Computed values

When the orthorhombic Ho2PoS2(001) surface (Immm, orthorhombic) is calculated with r²SCAN+rVV10 (remark: may be polar), the surface formation energy is 1.19 J/m^2.
We ran r²SCAN+U+rVV10 on the orthorhombic copper manganese vanadium oxide CuMnVO4(010) surface (Cmcm, orthorhombic) (remark: may be polar) and found that its surface formation energy is 1.71 J/m^2.
We ran r²SCAN on the hexagonal zirconium iridium antimonide Zr5IrSb3(21-30) surface (P63/mcm, hexagonal) and found that its surface formation energy is 1.21 J/m^2.
We ran rev-vdW-DF2 on the (010) surface of RbHg2InTe4 (I222) (4.4 Å film) (remark: doubtful: it includes the strain energy of another functional's geometry) and found that its surface formation energy is 0.18 J/m^2.
We ran GGA-PBEsol on the tetragonal Mo-Ir compound MoIr8(100) surface (I4/mmm, tetragonal) (12.2 Å thick film) and found that its surface formation energy is 3.44 J/m^2.
We ran r²SCAN on the θ-TaN(10-10) surface and found that its surface formation energy is 3.08 J/m^2.
When the (110) surface of Mg4Cu5Zn (P4/mmm) (6.5 Å film) is calculated with HSE (remark: doubtful: it includes the strain energy of another functional's geometry), the surface formation energy is 1.03 J/m^2.
When the (100) surface of ScZr4N (C2/c) is calculated with r²SCAN, the surface formation energy is 1.62 J/m^2.